DFT results

Within r²SCAN, a Si-for-Pb substitution in rutile PbO2 (1 in every 8 substituted) is found to have a lattice constant a of 4.984 Å, a lattice constant c of 3.275 Å, a mean distance from the doped site to its 6 nearest neighbours of 1.907 Å and a change in volume per atom of -4.444 %.
Within r²SCAN, CaRhPd2Ga4 [R-3m, rhombohedral] is found to have a resistivity times mean free path along worst axis of 26.5 ×10⁻¹⁶ Ω m².
UFe3B2 [P6/mmm, hexagonal] ((0001)-plane biaxial strain: +3%) was studied in PBEsol+SOC, where its density of states within about 0.2 eV of the Fermi level equals 0.796 states/eV per atom, its energy relative to the unstrained cell equals 28.74 meV/atom and its mean in-plane stress, positive in tension equals 14.28 GPa.
SrSnS3 [Cmcm, orthorhombic] was studied in r²SCAN, where its formation energy equals -1.2 eV/atom.
Within r2SCAN+U, CeNiPuO6 [P-31c, trigonal] is found to have an electron density of states mass of 12 m_e, an effective density of conduction states at 300 K of 1e+21 per cm³, a distance to the next conduction band of its spin of 0.00 eV, a distance to the conduction bottom of the other spin of 0.37 eV, a hole mass of 20 m_e and a hole density of states mass of 15 m_e.
Within G0W0 from r2SCAN (with r2SCAN's spin-orbit coupling added), Mg2Ge3O8 [P63mc] is found to have a theoretical least direct gap by G0W0 with spin-orbit coupling of 5.81 eV and a theoretical excess of the least direct gap over the band gap by G0W0 with spin-orbit coupling of 0.04 eV.
SnPtS3Te [P3m1, trigonal] (+0.8% uniaxial strain parallel to [11-20]) was studied in r2SCAN+rVV10, where its density of states within about 0.2 eV of the Fermi level equals 0.222 states/eV per atom, its energy relative to the unstrained cell equals 0.352 meV/atom and its uniaxial stress, positive in tension equals 0.803 GPa.
Na2CuAuF8 [P-1] was studied in r²SCAN, where its electron effective mass equals 9.30 m_e.
LaFeSn3 [I4mm, tetragonal] was studied in r²SCAN, where its volume equals 25 Å³/atom.
CsBi [P21/c, monoclinic] was studied in r2SCAN+rVV10, where its electron effective mass equals 0.55 m_e.
Within r2SCAN+rVV10, VSbP [Pmma, orthorhombic] (remark: the magnetic order is undecided) is found to have a magnetic moment of 0.2 μB/atom.
Within r²SCAN, Sr2MnMoN4 [Pmmn, orthorhombic] is found to have a volume of 16 Å³/atom.
Hf2TaNbGe2 [Immm] (+1.5% shear strain between [001] and [010]) was studied in PET-OMAD-S (machine-learned potential), where its lowest optical phonon at the zone centre (negative if imaginary) equals 85.17 cm⁻¹.
Within HSE06 with spin–orbit coupling, electron carriers in Y3Cu3Sb4 [I-43d, cubic] is found to have a Seebeck coefficient at 300 K (doping 1e+18 per cm³) of -377 μV/K, a Seebeck coefficient at 300 K (doping 1e+19 per cm³) of -189 μV/K, a Seebeck coefficient at 300 K (doping 1e+20 per cm³) of -59 μV/K and a Seebeck coefficient at 300 K (doping 1e+21 per cm³) of -28 μV/K.
1:2 ordered perovskite Ba3MgNb2O9 was studied in RPBE (remark: of the electrons alone, at long wavelengths), where its refractive index equals 2.18 and its birefringence equals 0.0457.
Within r²SCAN, Pd6ZnSi [I4/mmm, tetragonal] is found to have a mean Bader charge (Pd) of -0.23 e, a mean Bader charge (Zn) of 0.62 e and a mean Bader charge (Si) of 0.79 e.